At the PET-OMAD-S (machine-learned potential) level, Ag₃Pd (space group Pm-3m) shows a formation energy of 0.0 eV per atom.